Crystal; Space group; Theory; First-step mass loss due to Se release [%]
Sr27Se20S6; R-3m; r²SCANh; 38.2